Computed values

1. scheelite-type BaWO4 (No. 88), r2SCAN-optimized structure: r2SCAN with independent particles and HSE06's gap, where absorption reaches 1 per μm calculated opt. band gap 6.43 eV